Computed values

When triclinic beryllium zinc phosphide (Be2ZnP6) in P-1 is calculated with the study of doping limits (r²SCAN, against HSE06's band edges), the p-type doping limit above the VBM is -0.50 eV and the n-type doping limit below the conduction band minimum is -0.65 eV.

When orthorhombic Al3SbTe3 in Pmn21 is calculated with the study of doping limits (r²SCAN+rVV10, against HSE06's band edges), the p-type doping limit above the VBM is 0.79 eV, the n-type doping limit below the conduction band minimum is 0.17 eV and the minimum of the electron and hole doping limits is 0.17 eV.